First-principles data

| Crystal | Space group | Functional | Remark | Result |
|---|---|---|---|---|
| 2H-CdI2 | P-3m1 | HSE06+D3 | - | magnetic moment 0.00 μB per formula unit |
| LiFeSe2 | I-42d | r2SCAN+rVV10 | - | net moment 0.00 μB/formula unit |
| monoclinic double perovskite MnNiLu2O6 | - | r2SCAN+U | - | net magnetic moment 5.0 μB/formula unit |
| Ba2CdNbO6 | Fm-3m | r2SCAN | the magnetic order is undecided | magnetic moment 0.99 μB per formula unit |